Simulation summary

HSE06 hybrid DFT gives a (111)-oriented surface of monoclinic Ag2CdS3SiTe (Cm) (outermost layer S, subsurface Si, from the bulk band edges) a surface EA of 4.27 eV.
GGA-PBEsol gives Bi substituting for S in a sheet of GdSI (1 in 12) an EA of 5.46 eV.
r2SCAN meta-GGA gives a (0001)-oriented surface of rhombohedral zinc iridium fluoride ZnIrF6 (R-3) (outermost layer Zn, subsurface 3 F, from the bulk band edges) a surface EA of 7.35 eV.
HSE06 hybrid DFT predicts that a (10-11)-oriented surface of corundum-type O3V2 (R-3c) (6.0 Å thick layer) has a surface EA of 4.20 eV.
HISS predicts that a 2D slab of monoclinic I2OTa (C2/m) (layer number N = 1) has a surface EA of 3.72 eV.
r2SCAN meta-GGA predicts that a (100)-oriented surface of cubic As4GeS8 (F-43m) (outermost layer As2S4, subsurface Ge, from the bulk band edges) has a surface EA of 4.49 eV.
HSE06 hybrid DFT gives the (103) surface of Sr3Ga2O6 (I4/mmm) (ending in O over Sr, from the bulk band edges) a surface EA of 3.19 eV.
r2SCAN meta-GGA gives a (211)-oriented surface of cubic N12P6SeZn4 (I-43m) (outermost layer half a layer of N, subsurface N, from the bulk band edges) a surface EA of 2.15 eV.
HSE06 hybrid DFT gives the (10-10) surface of AgZnScF6 (P-31c) (ending in Zn (out of ZnSc) over half a plane of F, half a plane of F, Sc (out of ZnSc) and Ag2F4, from the bulk band edges) a surface EA of 1.77 eV.
HSE06 hybrid DFT predicts that a (01-12)-oriented surface of rhombohedral calcium nickel oxide Ca4NiO6 (R-3c) (outermost layer half a layer of Ca, subsurface O, from the bulk band edges) has a surface EA of 0.48 eV.
HSE06 hybrid DFT predicts that a (100)-oriented surface of Cs2F6FeK double perovskite (outermost layer KFeF4, subsurface F, from the bulk band edges) has a surface EA of 2.63 eV.
r2SCAN+U predicts that a (011)-oriented surface of monoclinic O2W (P21/c) (outermost layer O, subsurface O and W4O4, from the bulk band edges) has a surface EA of 4.43 eV.
r2SCAN meta-GGA predicts that a (100)-oriented surface of zircon-type HoO4V (outermost layer O, subsurface HoVO2, from the bulk band edges) (remark: 4f levels left out) has a surface EA of 4.69 eV.
r2SCAN+rVV10 gives the (101) surface of anti-Ruddlesden–Popper Ba4As2O (I4/mmm) (ending in BaO over Ba, from the bulk band edges) a surface EA of 1.20 eV.
r2SCAN+rVV10 predicts that a (011)-oriented surface of triclinic C9H11Cu2N15 (P-1) (outermost layer N (out of HN), subsurface H, H, HN, H (out of HN) and C2H, from the bulk band edges) has a surface EA of 4.23 eV.
r2SCAN+rVV10 gives a (101)-oriented surface of tetragonal copper cadmium tin telluride Cu2CdSnTe4 (I-42m) (outermost layer half a layer of Cd, subsurface Te, from the bulk band edges) a surface EA of 4.64 eV.
HSE06 hybrid DFT predicts that the (10-1) surface of BaSnSiSe4 (P21/m) (ending in Sn over Se, from the bulk band edges) has a surface EA of 2.67 eV.
r2SCAN+rVV10 gives the (100) surface of Sr4SnSe5 (I4) (ending in SnSe over SrSe, from the bulk band edges) a surface EA of 2.63 eV.
r2SCAN+rVV10 predicts that a (11-1)-oriented surface of monoclinic ordered CuGaTe1.5Se0.5 (C2) (outermost layer CuGaTeSe, subsurface CuTe, from the bulk band edges) has a surface EA of 4.12 eV.
r2SCAN+rVV10 gives a (100)-oriented surface of monoclinic Ag2GeHgSe2Te2 (C2) (outermost layer Ag, subsurface Te, from the bulk band edges) a surface EA of 4.68 eV.
HSE06 hybrid DFT predicts that a (103)-oriented surface of tetragonal silver magnesium tin selenide Ag2MgSnSe4 (I-42m) (outermost layer Se, subsurface Sn, from the bulk band edges) has a surface EA of 4.92 eV.
r2SCAN meta-GGA predicts that a (21-1)-oriented surface of monoclinic lutetium yttrium oxide LuYO3 (C2) (outermost layer 3 O, subsurface 6 O, from the bulk band edges) has a surface EA of 1.64 eV.
vdW-DF2 predicts that a (001)-oriented surface of monoclinic rubidium telluride Rb2Te5 (C2/m) (5.1 Å thick layer) has a surface EA of 2.97 eV.
GGA-PBEsol predicts that a (100)-oriented surface of tetragonal AsF5ORb2 (I4mm) (8.9 Å thick layer) has a surface EA of 2.97 eV.
GGA-PBEsol gives a sheet of HgI2 an EA of 4.38 eV.
HSEsol predicts that the (11-20) surface of MgPbSnSe3 (P3m1) (4.1 Å film) has a surface EA of 3.04 eV.
HSE06 hybrid DFT predicts that a (111)-oriented surface of tetragonal strontium silver vanadium oxide SrAg2V4O12 (P4/nbm) (outermost layer 2 O (out of 3 O), subsurface half a layer of Ag, 2 O, O (out of 3 O) and 4 V, from the bulk band edges) has a surface EA of 4.35 eV.
HSE06 hybrid DFT predicts that a (010)-oriented surface of orthorhombic potassium vanadium oxide KVO3 (Pbcm) (outermost layer O, subsurface K, from the bulk band edges) has a surface EA of 3.19 eV.
r2SCAN+U predicts that the (001) surface of MnVF5 (C2/c) (ending in half a plane of MnF over F, from the bulk band edges) has a surface EA of 4.66 eV.
HSE06 hybrid DFT predicts that a (110)-oriented surface of clinopyroxene CaGe2O6Zn (outermost layer GeO2, subsurface O, from the bulk band edges) has a surface EA of 4.50 eV.
r2SCAN+rVV10 predicts that a (001)-oriented surface of orthorhombic PS4Tl3 (Pnma) (outermost layer Tl, subsurface S, 2 S (out of PS2), P (out of PS2) and 2 Tl, from the bulk band edges) has a surface EA of 3.36 eV.
r2SCAN+rVV10 predicts that the (100) surface of Cu(SCN)2 (P-1) (ending in S over C, from the bulk band edges) has a surface EA of 5.54 eV.